Compound	Space group	Functional	Result
spinel ZnSc2O4	-	r2SCAN	unit-cell volume 664.7 Å³; number of formula units Z 8
La3AuGa2	P4/mmm	HISS	unit cell volume (Z = 1) 163.0 Å³; volume per atom 27.16 Å³
FeBO3	Pnma	r²SCAN+U	unit cell volume (20 atoms) 185.6 Å³
Pb2SiS4	P2_1/m	optB88-vdW	cell volume 351.0 Å³; number of formula units Z 2